Computed values

crystal; symmetry; functional; remark; result
TiPN3; No. 15; r2SCAN; has imaginary modes; "most imaginary phonon frequency -74 cm-1; highest phonon frequency 1096 cm-1; highest longitudinal phonon frequency at gamma 1075 cm-1"
Mg2TaN3; C2/m; r2SCAN; has imaginary modes; "most imaginary phonon frequency -39 cm-1; highest phonon frequency 748 cm-1; highest longitudinal phonon frequency at gamma 734 cm-1"
tetragonal Mn2B; I4/mcm; r2SCAN; has imaginary modes; "most imaginary phonon frequency -67 cm-1; highest phonon frequency 620 cm-1"
CaAg2(CO3)2; P-3; r2SCAN+rVV10; has imaginary modes; "most imaginary phonon frequency -28 cm-1; highest phonon frequency 1511 cm-1; highest longitudinal phonon frequency at gamma 1511 cm-1"
MgFeGa4O8; No. 8; r2SCAN+U; has imaginary modes; "most imaginary phonon frequency -156 cm-1; highest phonon frequency 722 cm-1; highest longitudinal phonon frequency at gamma 707 cm-1"